DFT results

Crystal	Symmetry	Case	Functional	Remark	Result
rhombohedral Cr3MnCu2Se8	No. 166	-	DFT (r2SCAN)	-	one-dimensional rms displacement of Cu atoms at 0 K 0.047 Å; one-dimensional rms displacement of Mn atoms at 0 K 0.043 Å; one-dimensional rms displacement of Cr atoms at 0 K 0.043 Å; one-dimensional rms displacement of Se atoms at 0 K 0.040 Å
orthorhombic NbCuLi2S4	No. 31	-	r²SCAN + spin-orbit coupling	-	r2SCAN gap with SOC 1.62 eV
monoclinic VCuKF7	No. 15	-	r²SCAN+U	-	calculated band gap 1.07 eV
cubic ordered Hf0.5Ti0.5Mn	No. 225	-	DFT (r2SCAN)	-	bare conduction-electron plasma energy Ep 5.75 eV; lowest-energy plasmon 17.08 eV; total solar absorptance of an opaque surface 42 %; daylight transmittance of a 10 nm film 41 %; mean interband ε″ (800–2500 nm) 19
RbAgPaTe3	Cmcm	-	r²SCAN+rVV10	-	minimum Ag–Te interatomic distance 2.78 Å; minimum Pa–Te interatomic distance 3.10 Å; minimum Rb–Te interatomic distance 3.64 Å
hexagonal NiBa2	No. 186	-	r²SCAN+rVV10	-	reflectivity for light of wavelength 450 nm 50 %; reflectivity for light of wavelength 550 nm 49 %; reflectivity for light of wavelength 633 nm 48 %; reflectivity for light of wavelength 650 nm 48 %
monoclinic Ni3Pt4CoSi8	No. 6	gold at the platinum position (Au_Pt) (site 1 of 4), 1 in 8	r²SCAN+rVV10	doubtful: it includes the strain energy of another functional's geometry	ΔE_sub 1.97 eV
hexagonal Hf12TlGe4C6Bi	No. 174	-	DFT (r2SCAN)	-	mean atomic volume 16.5 A^3/atom